{"compound": "CaHfPt2", "space_group": "P4/mmm", "method": "DFT-r2SCAN", "width of hyperbolic range [eV]": 0.00, "mean interband ε2 from 800 to 2500 nm": 30}
{"compound": "Ba3(BO3)As", "space_group": "P6_3/mmc", "method": "r2SCAN with spin–orbit coupling", "undoped carriers of each sign (900 K) [per cm³]": 4.7e+15}
{"compound": "Sc2Pd2In", "space_group": "P4/mbm", "system": "(201) slab, terminated by Pd over Sc", "method": "DFT-r2SCAN", "work function [eV]": 3.82}
{"compound": "amorphous Ba50Hf27Ta23 oxide", "method": "r2SCAN+rVV10", "remark": "a learned potential made the glass; this method failed its lab check; its conductivities tend to be low", "Allen-Feldman thermal conductivity (600 K) [W/(m K)]": 0.551}
{"compound": "ScNi2Si", "space_group": "P6_3/mmc", "method": "DFT-r2SCAN", "mean interband ε2 from 800 to 2500 nm": 27}
{"compound": "KAgScTe3", "space_group": "P2_1/m", "method": "r2SCAN+rVV10", "plasma frequency [eV]": 2.28, "rms Fermi velocity [×10⁵ m/s]": 4.77, "resistivity times mean free path [×10⁻¹⁶ Ω m²]": 46.6, "lowest plasma frequency [eV]": 0.34, "highest plasma frequency [eV]": 3.20, "resistivity times mean free path along best axis [×10⁻¹⁶ Ω m²]": 23.8}
{"compound": "Na2CaZnBi2", "space_group": "Pmc21", "method": "DFT-HSE06", "calculated band gap [eV]": 0.00}
{"compound": "SiC2N4", "space_group": "Pn-3m", "system": "at p = 2 GPa", "method": "DFT-r2SCAN", "lowest optical phonon at the zone centre (negative if imaginary) [cm⁻¹]": -123.3, "mean electronic relative permittivity": 2.479, "long-wavelength refractive index (mean over directions)": 1.575, "birefringence (extraordinary less ordinary index)": 0.000}
{"compound": "SrZn3Al4", "space_group": "P4/mmm", "method": "DFT-r2SCAN", "states at the Fermi level per eV per atom of its element (Sr 4d)": 0.35, "states at the Fermi level per eV per atom of its element (Zn 3d)": 0.010, "states at the Fermi level per eV per atom of its element (Al 3p)": 0.27}
{"compound": "Pm-3m ZrRu(110) on Cmcm Ta3N5(001)", "method": "r2SCAN+rVV10", "remark": "this method failed a lab check: work of separation", "work of separation [J/m²]": 3.00}
{"compound": "C14H12Cl2Te2", "space_group": "C2/c", "method": "r2SCAN+rVV10", "mean Bader charge (C) [e]": -0.05, "mean Bader charge (H) [e]": 0.07, "mean Bader charge (Te) [e]": 0.25, "mean Bader charge (Cl) [e]": -0.32}
{"compound": "ordered CdTe0.5Se0.5", "space_group": "P-4m2", "system": "cadmium 3d5/2 core state", "method": "DFT-HSE06", "binding energy from the valence band top [eV]": 402.03}